First-principles data

When CuPt-ordered In$_{0.5}$Ga$_{0.5}$Sb [R3m, No. 160] is calculated with DFT-PBEsol, the unit-cell volume (hexagonal axes) is 378.9 Å³ and the number of atoms in the cell is 12.
We ran SevenNet-l3i5 (machine-learned potential) on cubic perovskite O$_3$RbU and found that its cell volume V (Z = 1) is 82.98 Å³.
We ran HISS on AgCu$_3$ [Pmm2, No. 25] and found that its unit-cell volume is 54.29 Å³ and its number of formula units Z is 1.
We ran PET-MAD-S 1.6 (machine-learned potential) on C$_2$HfN$_2$TaZr$_2$ [C2/m, No. 12] and found that its unit cell volume (Z = 4) is 386.2 Å³ and its volume per atom is 12.07 Å³.
When InZr2S4 [P2/m] is calculated with r2SCAN+rVV10, the volume of the unit cell (7 atoms) is 176.0 Å³ and the volume per atom is 25.15 Å³.
When Bi2SeS2 [Pnma] is calculated with r2SCAN+D4, the volume of the unit cell is 526.0 Å³ and the number of formula units Z is 4.
When AgHf$_2$Pd [Fm$\bar{3}$m, No. 225] is calculated with r2SCAN+rVV10, the volume of the unit cell is 297.0 Å³ and the number of atoms in the cell is 16.
We ran DFT (LDA) on CsCl-type RhY and found that its unit cell volume is 37.62 Å³ and its number of formula units Z is 1.
We ran revPBE on CoFeS$_6$Ta$_9$ [P$\bar{6}$, No. 174] (remark: doubtful) and found that its unit cell volume (Z = 1) is 311.1 Å³.
When BrCl$_2$K$_3$ [Immm, No. 71] is calculated with WC, the unit cell volume is 390.6 Å³ and the number of formula units Z is 2.
When orthorhombic MgSiN2 [Pna21] is calculated with DFT-PBEsol, the unit cell volume (16 atoms) is 170.5 Å³ and the volume per atom is 10.66 Å³.
When Br$_8$Ca$_2$NpRb [P2/m, No. 10] is calculated with r2SCAN+rVV10, the volume of the unit cell is 425.2 Å³, the number of atoms in the cell is 12 and the volume per atom is 35.43 Å³.